Simulation summary

DFT (PBEsol) run on orthorhombic AuCoBa2N2 (space group Pmmm) finished: net moment per formula unit = 0.00 μB
r2SCAN meta-GGA run on K2Hg(SO3)2 (space group R-3m) finished: net moment per formula unit = 0.00 μB
r2SCAN meta-GGA run on hexagonal Be2OF2 (space group P-6m2) finished: net moment per formula unit = 0.00 μB
DFT (PBEsol) run on rhombohedral FeTi2LaO6 (space group R3) (remark: another spin order may be lower) finished: net moment per formula unit = 3.01 μB
r²SCAN+rVV10 run on Mo4Te5Se3 (space group P3m1) finished: net moment per formula unit = 0.00 μB
r2SCAN meta-GGA run on tetragonal TiPt4CoRu2 (space group P4/mmm) (remark: not the ground state) finished: net moment per formula unit = 4.40 μB
r2SCAN meta-GGA run on monoclinic Cr3Rb3Te5S (space group Cm) (remark: another spin order may be lower) finished: net moment per formula unit = 9.0 μB
DFT (PBE) run on cubic Co3W3C (space group Fd-3m) finished: net moment per formula unit = 3.21 μB
rev-vdW-DF2 run on hexagonal VMoS2Se2 (space group P-6m2) finished: net moment per formula unit = 0.70 μB
r2SCAN meta-GGA run on α-NbBiO4 finished: net moment per formula unit = 0.00 μB
DFT (PBE) run on orthorhombic Sn8NiY4 (space group Pmm2) finished: net moment per formula unit = 0.00 μB
r2SCAN meta-GGA run on tetragonal Ni2FeTe (space group I4/mmm) (remark: the magnetic order is undecided) finished: net moment per formula unit = 0.00 μB
r²SCAN+U+rVV10 run on CrTiF5 (space group C2/c) finished: net moment per formula unit = 0.00 μB
r2SCAN meta-GGA run on tetragonal Zr3Ge2AsSeS2 (space group P-4m2) finished: net moment per formula unit = 0.00 μB
r²SCAN+rVV10 run on trigonal Pt3C2O2 (space group P-31m) finished: net moment per formula unit = 0.00 μB
r2SCAN meta-GGA run on monoclinic Hg3Dy2 (space group P21/m) (remark: 4f moments left out) finished: net moment per formula unit = 0.00 μB